Compound	Symmetry	Functional	Shear modulus [GPa]	Elastic modulus [GPa]	Poisson's ratio	D$_{calc}$ [g/cm³]	Bulk modulus [GPa]	Universal elastic anisotropy index
Ni$_{2}$ZnAgF$_{8}$	C2/m, monoclinic	r²SCAN+U	30.4	83.4	0.37	5.06	106	2.9